DFT results

Task: estimate the EAM (force field) result for Cu₃Pd₂ [#123].
Answer: unit-cell volume 134.2 Å³ and number of formula units Z 2

Q: What does GFN1-xTB (tight binding) give for CuPt-ordered Ga₂PAs?
A: The unit-cell volume (hexagonal axes) is 277.9 Å³ and the number of formula units Z is 3.

Q: What does r2SCAN+rVV10 give for VTaO₄ [#109]?
A: The unit-cell volume is 263.0 Å³ and the number of atoms in the cell is 24.

Task: estimate the r²SCAN result for Cu₆Si [#166].
Answer: unit-cell volume (hexagonal axes, Z = 3) 243.2 Å³

Task: estimate the SevenNet-0 (machine-learned potential) result for W₂TaTi [#123].
Answer: unit-cell volume 66.05 Å³, number of formula units Z 1 and volume per atom 16.51 Å³

Q: What does r2SCAN+rVV10 give for WOF4 [I4]?
A: The unit-cell volume is 157.8 Å³ and the number of atoms in the cell is 12.

Q: What does GGA-PBEsol give for HgCs₂O₂ [#139]?
A: The unit-cell volume (Z = 2) is 283.8 Å³.

Task: estimate the r2SCAN+D3 result for CuNb3O8 [P21/c].
Answer: unit-cell volume (48 atoms) 548.6 Å³ and volume per atom 11.43 Å³

Q: What does GGA-PBEsol give for zinc-blende GaP [F-43m]?
A: The unit-cell volume (8 atoms) is 160.6 Å³.

Q: What does GGA-PBE give for Hg2WMoF6 [Fm-3m]?
A: The unit-cell volume is 619.2 Å³ and the number of formula units Z is 4.

Q: What does GGA-PBE give for Zn₂MgO₃ [#156]?
A: The unit-cell volume is 73.77 Å³ and the number of atoms in the cell is 6.

Task: estimate the r²SCAN result for PdMgC [#143].
Answer: unit-cell volume 899.3 Å³ and number of formula units Z 24

Q: What does GGA-PBEsol give for ZnCoBa₂S₄ [#123]?
A: The unit-cell volume (8 atoms) is 210.2 Å³.

Q: What does HSE06 give for rubidium hydrogen sulfide (RbHS) [#107]?
A: The unit-cell volume (Z = 2) is 179.2 Å³.

Task: estimate the PET-OMat-S (machine-learned potential) result for Rh2Al3 [P-3m1].
Answer: unit-cell volume 78.05 Å³ and number of atoms in the cell 5

Task: estimate the LDA result for TaCu [P4/mmm].
Answer: unit-cell volume (2 atoms) 28.24 Å³

Task: estimate the SevenNet-0 (machine-learned potential) result for VScSi₂S₂ [#99] (remark: doubtful: it relaxed to a cell whose proportions differ from the given one's by over 8%).
Answer: unit-cell volume (Z = 1) 98.34 Å³

Task: estimate the GGA-PBEsol result for Mg₃PI₃ [#6].
Answer: unit-cell volume (Z = 1) 236.8 Å³

Q: What does r2SCAN+rVV10 give for TiBe12 [I4/mmm]?
A: The unit-cell volume is 222.0 Å³ and the number of atoms in the cell is 26.

Q: What does SevenNet-l3i5 (machine-learned potential) give for CuAgPd [#156]?
A: The unit-cell volume is 45.43 Å³ and the number of atoms in the cell is 3.

Task: estimate the r²SCAN result for VRh₂Si [#139].
Answer: unit-cell volume (Z = 2) 105.0 Å³

Task: estimate the GGA-PBEsol result for CuAu-I ordered InGaAs2 [P-4m2].
Answer: unit-cell volume 101.6 Å³ and number of atoms in the cell 4

Task: estimate the r²SCAN result for Na2BaCuGaSi3 [Pmn21].
Answer: unit-cell volume (Z = 2) 376.3 Å³

Q: What does PET-OMat-S (machine-learned potential) give for AlNb₂C MAX phase?
A: The unit-cell volume (8 atoms) is 118.5 Å³ and the volume per atom is 14.82 Å³.

Task: estimate the GGA-PBEsol result for LaRbS₂ [#166].
Answer: unit-cell volume (hexagonal axes, Z = 3) 356.8 Å³

Q: What does r²SCAN give for ZrY₃P₄ [#166]?
A: The unit-cell volume (hexagonal axes) is 518.6 Å³ and the number of atoms in the cell is 24.

Task: estimate the r2SCAN+D4+SOC result for BiMg₃ClI₂ [#6].
Answer: unit-cell volume 255.4 Å³ and number of atoms in the cell 7

Q: What does CHGNet 0.3.0 (machine-learned potential) give for CdLiCl₃ [#221]?
A: The unit-cell volume (Z = 1) is 143.7 Å³.

Q: What does GGA-PBEsol give for Hg₃SnSe₂Te₂ [#12]?
A: The unit-cell volume (Z = 2) is 412.3 Å³.

Task: estimate the r2SCANh result for β-platinum(IV) oxide.
Answer: unit-cell volume (6 atoms) 63.48 Å³

Q: What does SOGGA give for Ti4AgAl3 [Pmmm]?
A: The unit-cell volume is 126.5 Å³ and the number of atoms in the cell is 8.

Task: estimate the GGA-PBEsol result for Cs4H3F [Pm-3m].
Answer: unit-cell volume 232.0 Å³ and number of formula units Z 1